First-principles data

ordered CuS0.25Se0.25Te0.5 [P3m1], +3% (10-10) biaxial strain; MACE-MPA-0 (machine-learned potential); lowest q = 0 optical phonon frequency ν_opt (minus sign if imaginary) 33.44 cm⁻¹